When rock-salt InAs is calculated with r2SCAN meta-GGA, the unit cell volume is 183.9 Å³ and the number of atoms in the cell is 8.